Formula; Symmetry; Theory; Result
MgFe2PdO6; R3; r2SCAN+U; volume of the conventional unit cell (hexagonal axes, 30 atoms) 309.3 Å³
Sr₂Au₃Ga; Pmm2, no. 25; LDA; "volume of the conventional unit cell 142.9 Å³; number of formula units Z 1"
Cd₂MgZn₃O₆; P1, no. 1; MACE-MPA-0 (machine-learned potential); "volume of the conventional unit cell (12 atoms) 165.3 Å³; volume per atom 13.78 Å³"
cubic SrTiO₃; -; CHGNet 0.3.0 (machine-learned potential); "volume of the conventional unit cell 61.35 Å³; number of formula units Z 1; volume per atom 12.27 Å³"
Sc4Al3Ru; Im-3m; r2SCAN; "volume of the conventional unit cell 294.8 Å³; number of atoms in the cell 16; volume per atom 18.43 Å³"
PbSiSb₂; R3m, no. 160; r2SCAN+rVV10; volume of the conventional unit cell (hexagonal axes, Z = 3) 423.7 Å³
SnTiO₃; R3̄c, no. 167; r2SCAN; volume of the conventional unit cell (hexagonal axes, 30 atoms) 359.5 Å³
GeSi2O6; C2; PBEsol; "volume of the conventional unit cell 234.7 Å³; number of formula units Z 2; volume per atom 13.04 Å³"